Calculations on Mg4Mn4Si3Ge (space group I4mm) with SCAN (remark: not the ground state) yield a total magnetic moment of 9.97 μB/formula unit.
With DFT-r2SCAN, we obtain for RbBiClF6 (space group P-1) a total magnetic moment of 0.00 μB per formula unit.
Calculations on hexagonal Gd2O3 with DFT-HSE06 yield a magnetic moment of 0.00 μB per formula unit.
With DFT-r2SCAN, we obtain for tetragonal Ti2GeO6 (space group P42/mnm, no. 136) a net moment of 0.00 μB per formula unit.
Calculations on monoclinic K2WCl2F4 (space group C2/m, no. 12) with r2SCAN+U yield a total spin moment of 0.00 μB per formula unit.
With HSE06+D3, we obtain for rhombohedral Bi2SF4 (space group R-3m, no. 166) a magnetic moment of 0.00 μB/formula unit.
Calculations on TiVO3 (space group R3c) with DFT-r2SCAN (remark: not the ground state) yield a net moment of 3.0 μB per formula unit.
Calculations on tetragonal LiCdAs (space group P4/nmm, no. 129) with DFT-r2SCAN yield a net magnetic moment of 0.00 μB/formula unit.
With r2SCAN+rVV10, we obtain for tetragonal CuHgSe2 (space group I-42d, no. 122) a magnetic moment of 0.00 μB per formula unit.
With DFT-PBEsol, we obtain for orthorhombic MnPd3Cu4 (space group Immm, no. 71) (remark: other calculations of this phase find no net moment) a magnetic moment of 4.35 μB per formula unit.
With DFT-r2SCAN, we obtain for orthorhombic Ta3Co3GaSn2 (space group Imm2, no. 44) (remark: the magnetic order is undecided) a total magnetic moment of 0.00 μB per formula unit.
With LDA+U, we obtain for tetragonal EuSb2O4I (space group P4/mmm, no. 123) (remark: other calculations of this phase find no net moment) a magnetic moment per formula unit of 6.00 μB.